Computed values

CuB9N9I in No. 143 was studied in r2SCAN+rVV10, where its unit-cell volume (Z = 1) equals 221.6 Å³.

MgRuO4 in No. 141 was studied in SevenNet-l3i5 (machine-learned potential), where its conventional cell volume (Z = 4) equals 303.8 Å³ and its volume per atom equals 12.66 Å³.